| Crystal | Symmetry | Case | Functional | Remark | Result |
|---|---|---|---|---|---|
| MnCo₂Al | Fm-3m, no. 225 | - | mBEEF | - | spin polarisation in the vicinity of the Fermi level 30.59 %; largest atomic spin magnetic moment 2.963 μ_B |
| FeZn₆ | Fm-3m, no. 225 | ferromagnetic | r2SCAN meta-GGA | doubtful | spin polarisation in the vicinity of the Fermi level -2.10 % |
| Ni₇Cu | Fm-3m, no. 225 | - | HSE06 hybrid DFT | - | spin polarisation in the vicinity of the Fermi level -18.38 %; largest atomic spin magnetic moment 1.114 μ_B |
| YbFeIn₅ | P4/mmm, no. 123 | - | DFT (PBEsol) | not the ground state; 4f moments left out | spin polarisation in the vicinity of the Fermi level -54.81 %; largest atomic spin magnetic moment 1.651 μ_B |
| WTi₃O₈ | Immm, no. 71 | biaxially strained by +2.4% in the (001) plane, cell otherwise fixed | DFT (PBEsol) | - | spin polarisation in the vicinity of the Fermi level 19.96 %; largest atomic spin magnetic moment 0.422 μ_B |